At the r2SCAN shifted to the HSE06 gap level, Bi₂WO₆ (Pca2₁) shows a direct-transition absorption onset at α = 1 × 10⁴ cm⁻¹ of 3.99 eV, a calculated offset of the absorption onset above the band gap of 0.62 eV, a direct-transition absorption onset at α = 10 × 10⁴ cm⁻¹ of 4.60 eV, a linear absorption coefficient (direct transitions, 589 nm) of 0.00 per μm and a photovoltaic efficiency limit of a 0.5 μm film from direct optical transitions of 0.4 %.